Computed values

1. orthorhombic Ga2Al2SbAs3 (Fmm2, no. 42): PET-OMAD-S (machine-learned potential) unit cell volume 775.4 Å³, number of formula units Z 4, volume per atom 24.23 Å³
2. cubic Fe5Al6Si2 (I-43m, no. 217): r2SCAN conventional cell volume (Z = 4) 662.0 Å³
3. hexagonal MgCo6P4 (P-6m2, no. 187): r2SCAN conventional cell volume (11 atoms) 122.8 Å³
4. trigonal LaAgZnAs2 (P3m1, no. 156): r2SCAN+rVV10 unit cell volume 112.4 Å³, number of formula units Z 1
5. monoclinic AuSe (gold monoselenide) (C2/m, no. 12): LAK unit cell volume (Z = 4) 218.7 Å³
6. tetragonal IrPd (P4/mmm, no. 123): MACE-MPA-0 (machine-learned potential) volume of the conventional unit cell 29.39 Å³, number of atoms in the cell 2, volume per atom 14.70 Å³
7. orthorhombic La2AgAl5 (Cmcm, no. 63): r2SCAN unit-cell volume (32 atoms) 716.2 Å³
8. trigonal Cd5HgS4Te2 (P3m1, no. 156): PET-OMat-S (machine-learned potential) conventional cell volume 353.7 Å³, number of formula units Z 1, volume per atom 29.47 Å³